First-principles data

an Y15Ga3TeS11(122) slab (space group P1, triclinic) was studied in DFT (r2SCAN) (remark: on the first side of (122), N next to Y, H to Ga and Y), where its barrier to splitting adsorbed NH3 in r2SCAN equals 0.91 eV, its energy of NH3's fragments side by side in r2SCAN equals -1.20 eV and its transition-state energy for splitting NH3 in r2SCAN equals -0.15 eV.